r²SCAN predicts that YAg [Pm-3m] has a hull distance of 0.0 meV atom⁻¹, a cohesive energy Ec of 3.82 eV/atom, a DOS at EF of 0.56 per eV per atom, a bare linear specific-heat coefficient γb of 2.64 mJ/(mol K²) and a density of 6.86 g cm⁻³.